Calculated properties

At the GGA-PBE level, TiW (space group Cmmm) shows a unit cell volume (4 atoms) of 64.67 Å³ and a volume per atom of 16.17 Å³.
At the GGA-PBE level, vacancy-ordered double perovskite caesium hexachloroplatinate shows a unit-cell volume of 1201 Å³, a number of formula units Z of 4 and a volume per atom of 33.37 Å³.
According to GGA-PBE, Ga2Al3 (space group C2/m, monoclinic) has a unit cell volume of 172.3 Å³ and a number of atoms in the cell of 10.
At the PBEsol+D3 level, B1 table salt shows a unit cell volume (Z = 4) of 173.9 Å³ and a volume per atom of 21.74 Å³.
According to PET-OMat-S (machine-learned potential), TiVSi4 (space group P2/c) has a unit cell volume of 161.6 Å³ and a number of atoms in the cell of 12.
According to r²SCAN+D3(BJ), C9H7N3OS (space group P-1, triclinic) has a unit-cell volume (42 atoms) of 435.0 Å³.
According to GGA-PBEsol, Ta2N2SeS (space group P4mm, tetragonal) has a volume of the conventional unit cell of 78.69 Å³, a number of formula units Z of 1 and a volume per atom of 13.11 Å³.
At the r²SCAN level, Bi5Ge2O12 (space group C2/m, monoclinic) shows a volume of the unit cell of 528.6 Å³ and a number of atoms in the cell of 38.
According to SevenNet-l3i5 (machine-learned potential), CdZnSSe (space group P3m1, trigonal) has a unit-cell volume of 298.0 Å³ and a number of formula units Z of 3.
According to r²SCAN, NiAu3 (space group I4/mmm) has a cell volume V (Z = 2) of 126.3 Å³ and a volume per atom of 15.79 Å³.
At the GGA-PBE level, GdCoSi2 (space group Cmcm, orthorhombic) shows a unit cell volume of 264.8 Å³, a number of formula units Z of 4 and a volume per atom of 16.55 Å³.
According to MACE-MPA-0 (machine-learned potential), PdNiSi2 (space group Pmc21, orthorhombic) has a cell volume (Z = 2) of 107.1 Å³.
According to r²SCAN, CaEu(CO3)2 (space group P21/m, monoclinic) has a cell volume of 250.0 Å³ and a number of formula units Z of 2.
At the HSEsol level, Hf2Ti2P (space group P-3m1, trigonal) shows a cell volume V of 93.30 Å³ and a number of atoms in the cell of 5.
According to r²SCAN+rVV10, CuSbSe3 (space group Cmc21, orthorhombic) has a volume of the unit cell of 480.2 Å³, a number of atoms in the cell of 20 and a volume per atom of 24.01 Å³.
According to GGA-PBE, Hf3SnO8 (space group I-42m, tetragonal) has a volume of the unit cell (Z = 2) of 274.0 Å³.